Q: What does r2SCAN give for Rb₂NpO₃ in Cmc2₁?
A: The shortest Np–O bond length is 2.03 Å and the shortest Rb–O bond length is 2.81 Å.

Task: estimate the r2SCAN+U result for BiFeTaO₆ in P4₂nm.
Answer: log-log slope of magnetic moment versus volume 0.10 and hydrostatic bulk modulus 179 GPa

Task: estimate the r2SCAN result for Hf2Zr6C7 in P4332.
Answer: bulk elastic modulus 204 GPa

Q: What does r2SCAN give for a neutral cobalt-site vacancy in SrCo₂Al₉ in P6/mmm (Co-rich)?
A: The ΔEf without atomic relaxation is 2.51 eV and the ΔM_net is 0.0 Bohr magnetons.

Q: What does r2SCAN+rVV10 give for MoSi₂ (110)/Ga₂Se₃ (010) (remark: this method failed a lab check: work of separation)?
A: The work of separation per unit area is 1.11 J/m².

Task: estimate the r2SCAN result for the N 1s core level of wurtzite-derived Zn₂PN₃ (reference: TiN, in space group 225).
Answer: binding energy relative to the valence band maximum 396.41 eV, binding energy shift ΔEB -0.76 eV, initial-state component of the XPS chemical shift -2.00 eV and final-state screening contribution to the chemical shift 1.24 eV

Q: What does r2SCAN+rVV10 give for Na (100)/NdSb (100)?
A: The work of separation per unit area is 0.617 J/m², the minimum distance across the interface d_min is 3.07 Å and the work function difference (Na minus NdSb) is -1.27 eV.

Task: estimate the r2SCAN+U result for MgCoSnF₆ in P312.
Answer: Vzz at the Mg nucleus 0.40 ×10²¹ V/m², asymmetry parameter η of the Mg EFG tensor 0.00, Mg quadrupolar coupling constant CQ (absolute value) 1.94 MHz, highest nuclear quadrupole resonance frequency of magnesium 0.582 MHz, Vzz at the Co nucleus 9.66 ×10²¹ V/m² and asymmetry parameter η of the Co EFG tensor 0.00

Q: What does revTPSS give for Co₂FeGa in Cmcm?
A: The maximum magnetic moment on an individual atom is 2.76 Bohr magnetons, the volume magnetization μ0M is 1.30 T, the magnitude of the spin polarization at the Fermi level is 88 % and the energetic preference for ferromagnetism over the lowest-lying alternative ordering is 110 meV per magnetic atom.
When Co2FeGa (Fm-3m) is measured, the saturation moment per atom is 1.29 μB (at 4.2 or 5 K).

Task: estimate the r2SCAN+rVV10 result for Sr₂ZnAs₂ in Ibam.
Answer: stiffness coefficient c44 23.8 GPa, stiffness coefficient c55 32.0 GPa and stiffness coefficient c66 29.4 GPa

Task: estimate the r2SCAN result for glassy (Nb₂O₅)₀.₄₀₈(SiO₂)₀.₅₉₂ (remark: a learned potential made the glass).
Answer: static relative permittivity εr 11.892

Q: What does r2SCAN shifted to the HSE06 gap give for BaSrNp₂O₆ in Cmmm?
A: The refractive index extrapolated to infinite wavelength is 2.01, the high-frequency relative permittivity is 4.04, the refractive index at a wavelength of 589 nm is 2.06, the birefringence Δn at long wavelengths is 0.042, the optical birefringence at 589 nm is 0.056 and the V-number is 25.

Q: What does PET-OMAD-S+D3(BJ) (machine-learned potential) give for Zr3TiS8 in R-3m (at 4 GPa)?
A: The lowest zone-centre optic mode frequency (negative when imaginary) is 55.99 1/cm.

Task: estimate the r2SCAN result for KGd(SO₄)₂ in P-1.
Answer: occupation n_3p per K atom 6.0, VBM-referenced center of mass of the occupied K 3p partial DOS -10.82 eV, occupation n_5d per Gd atom 1.1, VBM-referenced center of mass of the occupied Gd 5d partial DOS -4.16 eV, occupation n_4f per Gd atom 7.1 and VBM-referenced center of mass of the occupied Gd 4f partial DOS -2.64 eV

Q: What does r2SCAN with HSE06 band edges give for a zirconium substitutional on scandium in YSc₃O₆ in P2₁/m (site 2e at 0.68 0.25 0.01, in the growth that favours it most)?
A: The energy of formation for net charge +1 with the electron chemical potential at the VBM is -4.09 eV and the energy of formation for net charge 0 with the electron chemical potential at the VBM is 0.14 eV.

Q: What does LDA give for SnPt₃S₈ in P-3m1 (on the lattice of SnPt3Se8)?
A: The calculated lowest direct band-gap energy E_dir is 0.825 eV.